Calculated properties

At the PET-OMat-S (machine-learned potential) level, Pd2Co [I4/mmm] shows a volume of the conventional unit cell of 83.85 Å³ and a number of atoms in the cell of 6.
At the PET-OMat-S (machine-learned potential) level, InCdMoF6 [P312] shows a volume of the conventional unit cell (9 atoms) of 173.2 Å³ and a volume per atom of 19.25 Å³.
According to r2SCAN, VP (vanadium phosphide) [P-6m2] has a volume of the conventional unit cell of 26.50 Å³ and a number of atoms in the cell of 2.
At the r2SCAN0 level, CeB6 (cerium hexaboride) [Pm-3m] shows a volume of the conventional unit cell (7 atoms) of 70.21 Å³.
At the r2SCAN0 level, K2NiF4-type MgRb2F4 [I4/mmm] shows a volume of the conventional unit cell of 223.0 Å³, a number of atoms in the cell of 14 and a volume per atom of 15.93 Å³.
According to PBEsol, AuYSi [P6_3/mmc] has a volume of the conventional unit cell of 120.3 Å³, a number of formula units Z of 2 and a volume per atom of 20.05 Å³.
At the PET-OMAD-S (machine-learned potential) level, Al3NPAs [Imm2] shows a volume of the conventional unit cell (12 atoms) of 205.1 Å³.
According to PET-OMat-S (machine-learned potential), Li3InCo2O6 [C2/m] has a volume of the conventional unit cell (Z = 2) of 221.6 Å³.
According to PBE, rock-salt lanthanum antimonide has a volume of the conventional unit cell (8 atoms) of 280.3 Å³.
According to r2SCAN, PuGa [Immm] has a volume of the conventional unit cell (16 atoms) of 356.0 Å³.
According to HSE06+D3, In5SnSb3Te [P1] has a volume of the conventional unit cell (10 atoms) of 339.0 Å³.
At the PBEsol level, Hf4PtCd [C2/m] shows a volume of the conventional unit cell of 238.9 Å³, a number of atoms in the cell of 12 and a volume per atom of 19.91 Å³.